{"compound": "In(IO3)3", "space_group": "R-3", "method": "r2SCAN+rVV10", "absolute value of the nuclear quadrupole coupling constant of iodine [MHz]": 970, "I NQR frequency ν_NQR (highest line) [MHz]": 290}
{"compound": "tetragonal Ca2Pt4Ga3Ge (calcium platinum gallium germanide)", "space_group": "P-4m2", "method": "r2SCAN meta-GGA", "absolute value of the nuclear quadrupole coupling constant of germanium [MHz]": 24.8, "Ge NQR frequency ν_NQR (highest line) [MHz]": 4.14}
{"compound": "monoclinic Pd8Cu2Bi intermetallic", "space_group": "C2/m", "method": "r2SCAN meta-GGA", "absolute value of the nuclear quadrupole coupling constant of bismuth [MHz]": 148, "Bi NQR frequency ν_NQR (highest line) [MHz]": 23.8}
{"compound": "orthorhombic BaCaGe3 (barium calcium germanide)", "space_group": "Cmcm", "method": "r2SCAN meta-GGA", "absolute value of the nuclear quadrupole coupling constant of calcium [MHz]": 0.147, "Ca NQR frequency ν_NQR (highest line) [MHz]": 0.031}
{"compound": "MgMnV2O6", "space_group": "Cm", "method": "r2SCAN+U", "absolute value of the nuclear quadrupole coupling constant of manganese [MHz]": 26.9, "Mn NQR frequency ν_NQR (highest line) [MHz]": 7.82}
{"compound": "orthorhombic TiBrCl2", "space_group": "Amm2", "method": "r2SCAN+U+rVV10", "absolute value of the nuclear quadrupole coupling constant of bromine [MHz]": 118, "Br NQR frequency ν_NQR (highest line) [MHz]": 61.7}
{"compound": "rhombohedral ZnCoCm2O6", "space_group": "R-3", "method": "r2SCAN+U", "absolute value of the nuclear quadrupole coupling constant of cobalt [MHz]": 142, "Co NQR frequency ν_NQR (highest line) [MHz]": 30.3, "principal EFG component Vzz at the O site [×10²¹ V/m²]": 8.87, "EFG asymmetry parameter η at the O site": 0.28, "absolute value of the nuclear quadrupole coupling constant of oxygen [MHz]": 5.49, "O NQR frequency ν_NQR (highest line) [MHz]": 1.62}
{"compound": "orthorhombic LiMnUSe4 (lithium manganese uranium selenide)", "space_group": "Imma", "method": "r2SCAN+rVV10", "absolute value of the nuclear quadrupole coupling constant of manganese [MHz]": 9.04, "Mn NQR frequency ν_NQR (highest line) [MHz]": 2.49}